Simulation summary

1. Zn2Sr2Sb3 (C2/m, no. 12): r2SCAN+rVV10 energy above hull (E_hull) 0.0 meV/atom, cohesive energy 3.01 eV/atom, ρ_calc 5.59 g/cm3, formation energy per atom including spin-orbit coupling -0.772 eV/atom
2. TlHPO3 (P21/c, no. 14): DFT (r2SCAN) energy above hull (E_hull) 39 meV/atom, cohesive energy 4.35 eV/atom, ρ_calc 5.15 g/cm3, formation energy per atom including spin-orbit coupling -1.598 eV/atom